{"formula": "trigonal KCoS2", "sg": "P-3m1, #164", "xc": "DFT (r2SCAN)", "me* [mₑ]": 0.76}